DFT results

RbAgCdS2 [Cmme]
functional: r2SCAN+rVV10
electron effective mass: 0.39 m_0

NaCa2LaS4 [P2/m]
functional: r2SCAN
electron effective mass: 0.55 m_0

RbMgBi [P4/nmm]
functional: OFR2
electron effective mass: 0.09 m_0

C6F4I2 [P21/c]
functional: HSE06+D3(BJ)
electron effective mass: 0.70 m_0

Fr2EuCl4 [I4/mmm]
functional: r2SCAN+rVV10
electron effective mass: 0.40 m_0

Mg3Ga2O6 [R3m]
functional: PBEsol
electron effective mass: 0.28 m_0

PbMnInCl5 [C2/c]
functional: r2SCAN+U+rVV10
electron effective mass: 1.10 m_0

α-LiNH2
functional: r2SCAN
electron effective mass: 0.57 m_0